crystal, space group, functional, bare plasma frequency ω_pl [eV], Fermi-surface rms average of v_F [×10⁵ m/s], ρ·λ [×10⁻¹⁶ Ω m²], minimum unscreened plasma frequency [eV], largest principal value of ω_p [eV], electrical resistivity times electron mean free path (ρ·λ) for transport along the best axis [×10⁻¹⁶ Ω m²]
Ti4Ru5Sn, P4/mmm, r2SCAN meta-GGA, 3.05, 6.01, 33.8, 0.95, 3.67, 23.4